First-principles data

C2H10GaN [C2/c, no. 15]
functional: r²SCAN+rVV10
electrons per atom (filled shells, Ga 4p): 1.8
band centre from the valence band top (filled shells, Ga 4p): -0.83 eV
electrons per atom (filled shells, C 2p): 3.2
band centre from the valence band top (filled shells, C 2p): -4.63 eV

La8C3N [P6_3mc, no. 186]
functional: r2SCAN
electrons per atom (filled shells, N 2p): 3.9
band centre from the Fermi level (filled shells, N 2p): -2.84 eV

MgZnPtO4 [Imma], electrons
functional: r²SCAN + SOC
Seebeck coefficient at 600 K (doping 1e+18 per cm³): -570 μV/K
Seebeck coefficient at 600 K (doping 1e+19 per cm³): -377 μV/K
Seebeck coefficient at 600 K (doping 1e+20 per cm³): -220 μV/K
Seebeck coefficient at 600 K (doping 1e+21 per cm³): -112 μV/K

cubic Laves phase Ir2Ho
functional: r2SCAN
bulk modulus: 219 GPa

Mo2Nb3N5 [P-6m2]
functional: PBEsol
resistivity at 300 K: 77 μΩ cm

V2CrAg2S6 [C2/m, no. 12]
functional: r2SCAN
gap slope with pressure: 9.8 meV/GPa
theoretical gap slope with log volume: -0.56 eV
theoretical least direct gap slope with log volume: -0.44 eV
log moment slope with log volume: 0.50
hydrostatic bulk modulus: 56.8 GPa

RbSnSe2S [P-1]
functional: r²SCAN+rVV10
field gradient Vzz (S): -11.2 ×10²¹ V/m²
field gradient's asymmetry (S): 0.98
quadrupole coupling size (S): 18.8 MHz
highest NQR line (S): 10.8 MHz

GdRhO3 [Pnma]
functional: BEEF-vdW
remark: the magnetic order is undecided
largest atomic moment: 6.80 μB
magnetisation: 0.00 T
lead of parallel spins over the best other order: -1 meV per magnetic atom

Zn5ZrLa4 [P4/mmm, no. 123]
functional: r2SCAN
field gradient Vzz (Zr): 7.08 ×10²¹ V/m²
field gradient's asymmetry (Zr): 0.00
quadrupole coupling size (Zr): 30.1 MHz
highest NQR line (Zr): 9.04 MHz

V2ZnCuO7 [C2, no. 5]
functional: r²SCAN and HSE06
elastic constant (C44): 52.8 GPa
elastic constant (C55): 36.7 GPa
elastic constant (C66): 21.4 GPa
elastic constant (C15): -5.0 GPa
elastic constant (C25): -9.6 GPa
elastic constant (C35): -31.5 GPa

MoY3O6 [R-3, no. 148]
functional: r²SCAN+U
mean Bader basin volume (Y): 12.9 Å³
mean Bader basin volume (Mo): 13.0 Å³
mean Bader basin volume (O): 15.1 Å³

Sr2Cu6GaAl [R-3m]
functional: r2SCAN
nearest neighbours (Cu–Ga): 2.35 Å
nearest neighbours (Cu–Al): 2.47 Å
nearest neighbours (Sr–Cu): 3.15 Å

TiIr5 [Cmmm]
functional: r2SCAN
plasma frequency: 5.54 eV
rms Fermi velocity: 4.63 ×10⁵ m/s
resistivity times mean free path: 8.21 ×10⁻¹⁶ Ω m²
lowest plasma frequency: 4.04 eV
highest plasma frequency: 6.33 eV
resistivity times mean free path along best axis: 6.69 ×10⁻¹⁶ Ω m²

HfSeS [P-3m1, no. 164]
functional: r2SCAN
shear modulus: 19 GPa
Young's modulus: 46 GPa

IrPTe [P2_1/c, no. 14], at 600 K
functional: r2SCAN
lattice thermal conductivity: 19 W/(m K)
isotopically pure lattice thermal conductivity: 20 W/(m K)
lattice thermal conductivity in 100 nm grains: 11 W/(m K)
lattice thermal diffusivity: 9.0 mm²/s
isochoric heat capacity: 2.08 MJ/(m³ K)
heat capacity weighted anharmonic linewidth percent of frequency: 0.46

Al8Ga2V [C2/m, no. 12]
functional: r2SCAN
states at the Fermi level: 0.36 per eV per atom